alpha′-FeCo / PET-OMat-S (machine-learned potential) / unit-cell volume (2 atoms) 22.96 Å³
Cd₃ZnO₄ (cadmium zinc oxide) [Pm] / optB88-vdW / volume of the unit cell 125.1 Å³ / number of formula units Z 1
NaTlCaS₂ (sodium thallium calcium sulfide) [C2/m] / BEEF-vdW / cell volume 537.9 Å³ / number of atoms in the cell 20 / volume per atom 26.90 Å³
La-Cu-In compound La₂Cu₃In₅ [Ibam] / DFT (r2SCAN) / unit-cell volume 908.0 Å³ / number of formula units Z 4 / volume per atom 22.70 Å³
Cd₃HgTe₄ (cadmium mercury telluride) [Pm3̄m] / PET-OMat-S (machine-learned potential) / volume of the unit cell 231.0 Å³ / number of formula units Z 1 / volume per atom 28.88 Å³
3C-gallium phosphide / DFT (r2SCAN) / conventional cell volume 164.5 Å³ / number of atoms in the cell 8
Nb3VO8F4 [Pmm2] / hybrid DFT (HSE06) / unit cell volume (Z = 1) 232.5 Å³ / volume per atom 14.53 Å³
Pb₂SrBr₅Cl [Cm] / DFT (r2SCAN) / unit cell volume 628.5 Å³ / number of atoms in the cell 18 / volume per atom 34.92 Å³
SnGe3Si [Imm2] / GFN1-xTB (tight binding) / volume of the unit cell 503.2 Å³ / number of formula units Z 4 / volume per atom 25.16 Å³
NiSeO3 [Pnma] / DFT (r2SCAN) (remark: not the ground state) / unit cell volume 218.5 Å³ / number of atoms in the cell 20
zinc-blende SiGe / GFN1-xTB (tight binding) / cell volume V 185.1 Å³ / number of formula units Z 4 / volume per atom 23.14 Å³
Be₃Bi₂P₄ (beryllium bismuth phosphide) [Pna2₁] / r²SCAN+rVV10 / unit cell volume 715.7 Å³ / number of atoms in the cell 36 / volume per atom 19.88 Å³
Mg-Ga compound MgGa₈ [I4/mmm] / DFT-PBEsol / unit cell volume 320.7 Å³ / number of atoms in the cell 18
SrNaSeCl [R3m] / DFT (LDA) / unit cell volume (hexagonal axes, 12 atoms) 311.1 Å³
HfONH [Pnma] / r²SCAN+D4 / unit cell volume (Z = 4) 149.0 Å³
Mg2Cd2ZnHg3Te8 [Cm] / DFT-PBEsol / unit cell volume 1077 Å³ / number of formula units Z 2
Bi₅Sb₃Se₁₂ [Pm] / MACE-MPA-0+D3(BJ) (machine-learned potential) / unit cell volume (Z = 1) 554.1 Å³
PdPt₆Sb (palladium platinum antimonide) [Fm3̄m] / DFT (r2SCAN) / cell volume V 506.9 Å³ / number of formula units Z 4
Ag-In compound AgIn₅ [P4/mmm] / optB88-vdW / volume of the conventional unit cell (6 atoms) 152.6 Å³ / volume per atom 25.43 Å³
Re₂GaC (rhenium gallium carbide) [P6₃/mmc] / DFT-PBEsol / volume of the conventional unit cell 98.78 Å³ / number of atoms in the cell 8 / volume per atom 12.35 Å³
Eu3TiO6 [Cmc21] / DFT (r2SCAN) / unit cell volume 596.0 Å³ / number of atoms in the cell 40
Na3Sc3CrSe8 [R-3m] / DFT (r2SCAN) / unit cell volume (hexagonal axes) 1067 Å³ / number of atoms in the cell 45
Y₂NiZnO₆ (yttrium nickel zinc oxide) [R3̄] / DFT-PBEsol / volume of the unit cell (hexagonal axes, Z = 3) 318.6 Å³
copper aluminum oxide [P3m1] / MACE-MPA-0 (machine-learned potential) / cell volume V (Z = 1) 46.74 Å³
Cr₄CoNiB₄ (chromium cobalt nickel boride) [Pmmm] / DFT-PBEsol / unit cell volume (10 atoms) 85.67 Å³ / volume per atom 8.567 Å³
Co-Cu-Pd compound Co₉CuPd₂ [Immm] / EAM (force field) / unit cell volume 286.9 Å³ / number of formula units Z 2
ScB2N3 [Fmm2] / rev-vdW-DF2 / conventional cell volume (24 atoms) 282.5 Å³ / volume per atom 11.77 Å³
A15 AuTa₃ / DFT-PBEsol / unit cell volume 139.5 Å³ / number of formula units Z 2
Nb-Co-Ni compound Nb₂CoNi₅ [C222] / DFT (r2SCAN) / unit cell volume (16 atoms) 192.2 Å³
potassium triselenide [Pnma] / DFT (LDA) / unit-cell volume (Z = 4) 550.5 Å³
Ti-Pd-Au compound TiPdAu [I4mm] / PET-OMAD-S (machine-learned potential) / cell volume (6 atoms) 93.46 Å³
ZrSi₃O₈ [P3m1] / DFT-PBEsol / unit-cell volume (12 atoms) 238.8 Å³